Sr2Ag5Zn4 in #69 by DFT-r2SCAN -> magnitude of the Zn quadrupole coupling constant 12.0 MHz, highest-frequency Zn NQR line 3.54 MHz
C18H13N3O3 in #2 by r²SCAN+rVV10 -> hull distance 329 meV per atom, cohesive energy per atom 5.23 eV atom⁻¹, theoretical density 1.51 g/cc